First-principles data

crystal; space group; system; theory; remark; result
AgInMg2Se4; Cm; Mg vacancy defect (Vac_{Mg}), 2a position (0.23, 0, 0.58), optimal growth conditions for forming this defect; r²SCAN+rVV10 with HSE06 band edges; -; "formation energy in the +2 charge state with the Fermi level at the valence band maximum 2.43 eV; formation energy in the 0 charge state with the Fermi level at the valence band maximum 1.56 eV; formation energy in the -1 charge state with the Fermi level at the valence band maximum 1.66 eV; formation energy in the -2 charge state with the Fermi level at the valence band maximum 2.58 eV"
B-tantalum pentoxide; -; F in an interstitial position (F_{i}), at the allowed chemical potentials that minimize its formation energy; r²SCAN with HSE06 band edges; -; "formation energy in the +3 charge state with the Fermi level at the valence band maximum -1.51 eV; formation energy in the +2 charge state with the Fermi level at the valence band maximum -0.59 eV; formation energy in the 0 charge state with the Fermi level at the valence band maximum 3.54 eV; formation energy in the -1 charge state with the Fermi level at the valence band maximum 5.04 eV"
fergusonite lanthanum niobate; -; Zr-on-La substitution (Zr_{La}), at the allowed chemical potentials that minimize its formation energy; r²SCAN with HSE06 band edges; further charges may be stable; "formation energy in the +1 charge state with the Fermi level at the valence band maximum -2.93 eV; formation energy in the 0 charge state with the Fermi level at the valence band maximum 1.38 eV"
ordered Mg0.5Zn0.5Te; I-42d; Al-on-Zn substitution (Al_{Zn}), at the allowed chemical potentials that minimize its formation energy; r²SCAN+rVV10 with HSE06 band edges; further charges may be stable; "formation energy in the +1 charge state with the Fermi level at the valence band maximum -1.23 eV; formation energy in the -1 charge state with the Fermi level at the valence band maximum 3.56 eV"
ordered Sr0.5Ca0.5CO3; Pmc21; N-on-O substitution (N_{O}), Wyckoff position 4c at (0.21, 0.49, 0.04), growth conditions giving the defect its lowest formation energy; r²SCAN with HSE06 band edges; further charges may be stable; "formation energy in the 0 charge state with the Fermi level at the valence band maximum 2.53 eV; formation energy in the -1 charge state with the Fermi level at the valence band maximum 5.42 eV"
Li7O6Ta; R3; Ni-on-Li substitution (Ni_{Li}), 9b position, fractional coordinates 0.02, 0.73, 0.56, optimal growth conditions for forming the defect; r²SCAN with HSE06 band edges; -; "formation energy in the +3 charge state with the Fermi level at the valence band maximum -3.05 eV; formation energy in the +2 charge state with the Fermi level at the valence band maximum -2.79 eV; formation energy in the +1 charge state with the Fermi level at the valence band maximum -1.52 eV; formation energy in the 0 charge state with the Fermi level at the valence band maximum 1.74 eV; formation energy in the -1 charge state with the Fermi level at the valence band maximum 6.19 eV"
AgAl2CuTe4; I-42m; Co-on-Cu substitution (Co_{Cu}), at the allowed chemical potentials that minimize its formation energy; r²SCAN+rVV10 with HSE06 band edges; further charges may be stable; "formation energy in the +1 charge state with the Fermi level at the valence band maximum 0.12 eV; formation energy in the 0 charge state with the Fermi level at the valence band maximum 0.65 eV; formation energy in the -1 charge state with the Fermi level at the valence band maximum 2.61 eV"
o-silicon phosphide; -; S-on-P substitution (S_{P}), 4a position (0, 0.0, 0.64), optimal growth conditions for forming this defect; r²SCAN+rVV10 with HSE06 band edges; -; "formation energy in the +1 charge state with the Fermi level at the valence band maximum 0.04 eV; formation energy in the 0 charge state with the Fermi level at the valence band maximum 1.71 eV; formation energy in the -1 charge state with the Fermi level at the valence band maximum 3.08 eV"
cubic strontium titanate; -; F-on-O substitution (F_{O}), at the allowed chemical potentials that minimize its formation energy; r²SCAN with HSE06 band edges; "further charges may be stable; The perfect crystal gains by a distortion that a defect or a carrier set off in another calculation, so it is probably unstable at 0 K, and these numbers are for the undistorted form"; "formation energy in the +1 charge state with the Fermi level at the valence band maximum -3.22 eV; formation energy in the 0 charge state with the Fermi level at the valence band maximum 0.12 eV"
ordered Mg0.2Cd0.8S; R3m; S antisite on the Cd site (S_{Cd}), 3a position (0, 0, 0.4), optimal growth conditions for forming this defect; r²SCAN+rVV10 with HSE06 band edges; -; "formation energy in the +2 charge state with the Fermi level at the valence band maximum 1.35 eV; formation energy in the +1 charge state with the Fermi level at the valence band maximum 1.49 eV; formation energy in the 0 charge state with the Fermi level at the valence band maximum 2.09 eV; formation energy in the -1 charge state with the Fermi level at the valence band maximum 3.83 eV; formation energy in the -2 charge state with the Fermi level at the valence band maximum 5.31 eV"
BiRhS; P213; Cl-on-S substitution (Cl_{S}), at the allowed chemical potentials that minimize its formation energy; r²SCAN with HSE06 band edges; further charges may be stable; "formation energy in the +1 charge state with the Fermi level at the valence band maximum 0.15 eV; formation energy in the 0 charge state with the Fermi level at the valence band maximum 1.08 eV"
Ba3BrInSe4; I4/mcm; In vacancy defect (Vac_{In}), at the allowed chemical potentials that minimize its formation energy; r²SCAN+rVV10 with HSE06 band edges; -; formation energy in the -3 charge state with the Fermi level at the valence band maximum 6.37 eV
AsSbSnZn; Cc; Sb vacancy defect (Vac_{Sb}), at the allowed chemical potentials that minimize its formation energy; r²SCAN+rVV10 with HSE06 band edges; -; "formation energy in the +1 charge state with the Fermi level at the valence band maximum 1.75 eV; formation energy in the 0 charge state with the Fermi level at the valence band maximum 1.60 eV; formation energy in the -1 charge state with the Fermi level at the valence band maximum 1.73 eV"
Ag4SiO4 (silver orthosilicate); P42/n; interstitial Ag (Ag_{i}), in equilibrium with the host's decomposition products; r²SCAN with HSE06 band edges; -; formation energy in the 0 charge state with the Fermi level at the valence band maximum 2.26 eV
Br6CaLiY; P-31c; La-on-Ca substitution (La_{Ca}), at the allowed chemical potentials that minimize its formation energy; r²SCAN+rVV10 with HSE06 band edges; further charges may be stable; "formation energy in the +1 charge state with the Fermi level at the valence band maximum -3.26 eV; formation energy in the -1 charge state with the Fermi level at the valence band maximum 6.16 eV"
Ba2OSe; Pmn21; Ba vacancy, site 2a at 0 0.07 0, in the growth that favours it most; r²SCAN+rVV10 with HSE06 band edges; -; "formation energy in the +2 charge state with the Fermi level at the valence band maximum 0.84 eV; formation energy in the +1 charge state with the Fermi level at the valence band maximum 1.40 eV; formation energy in the 0 charge state with the Fermi level at the valence band maximum 1.53 eV; formation energy in the -1 charge state with the Fermi level at the valence band maximum 2.25 eV; formation energy in the -2 charge state with the Fermi level at the valence band maximum 3.23 eV"
cubic scandium oxide; Ia-3; Mo in an interstitial position (Mo_{i}), at the allowed chemical potentials that minimize its formation energy; r²SCAN with HSE06 band edges; further charges may be stable; "formation energy in the +6 charge state with the Fermi level at the valence band maximum -8.48 eV; formation energy in the +5 charge state with the Fermi level at the valence band maximum -7.54 eV; formation energy in the +4 charge state with the Fermi level at the valence band maximum -6.22 eV; formation energy in the +3 charge state with the Fermi level at the valence band maximum -4.59 eV"
LaZnPO; P4/nmm; P vacancy, in the growth that favours it most; r²SCAN with HSE06 band edges; further charges may be stable; "formation energy in the +3 charge state with the Fermi level at the valence band maximum 0.56 eV; formation energy in the +2 charge state with the Fermi level at the valence band maximum 0.22 eV; formation energy in the +1 charge state with the Fermi level at the valence band maximum -0.07 eV; formation energy in the 0 charge state with the Fermi level at the valence band maximum 1.36 eV"
Ba8In8O19; Cm; Cl-on-O substitution (Cl_{O}), 4b position, fractional coordinates 0.28, 0.39, 0.22, optimal growth conditions for forming the defect; r²SCAN with HSE06 band edges; further charges may be stable; formation energy in the -1 charge state with the Fermi level at the valence band maximum 4.18 eV
dolomite-type B2MgO6Sn; -; Al-on-Sn substitution (Al_{Sn}), at the allowed chemical potentials that minimize its formation energy; r²SCAN with HSE06 band edges; further charges may be stable; formation energy in the -1 charge state with the Fermi level at the valence band maximum 3.44 eV
DyPSSe3; P-1; H in an interstitial position (H_{i}), at the allowed chemical potentials that minimize its formation energy; r²SCAN+rVV10 with HSE06 band edges; further charges may be stable; "formation energy in the +1 charge state with the Fermi level at the valence band maximum 0.11 eV; formation energy in the 0 charge state with the Fermi level at the valence band maximum 1.71 eV; formation energy in the -1 charge state with the Fermi level at the valence band maximum 3.19 eV"
CuAu-ordered GaSb0.5As0.5; P-4m2; Si-on-Ga substitution (Si_{Ga}), at the allowed chemical potentials that minimize its formation energy; r²SCAN+rVV10 with HSE06 band edges; -; "formation energy in the +1 charge state with the Fermi level at the valence band maximum 0.26 eV; formation energy in the 0 charge state with the Fermi level at the valence band maximum 0.92 eV"
Cd2B2O5 (cadmium pyroborate); P-1; Mn-on-Cd substitution (Mn_{Cd}), most favourable growth environment for this defect, position 2i, (x, y, z) = (0.25, 0.78, 0.63); r²SCAN with HSE06 band edges; -; "formation energy in the +2 charge state with the Fermi level at the valence band maximum -3.29 eV; formation energy in the +1 charge state with the Fermi level at the valence band maximum -2.38 eV"
skutterudite Co2Ge3S3; R-3; N on S's site, site 18f at 0.02 0.84 0.83, in the growth that favours it most; r²SCAN with HSE06 band edges; -; "formation energy in the 0 charge state with the Fermi level at the valence band maximum 2.72 eV; formation energy in the -1 charge state with the Fermi level at the valence band maximum 2.73 eV"